Simulation summary

Al<sub>2</sub>GeSe [No. 166] by r²SCAN → unit-cell volume (hexagonal axes, Z = 6) 591.8 Å³, volume per atom 24.66 Å³
Ir<sub>2</sub>PtNiSi<sub>4</sub> [No. 6] by PET-OMat-S (machine-learned potential) → unit-cell volume 113.6 Å³, number of formula units Z 1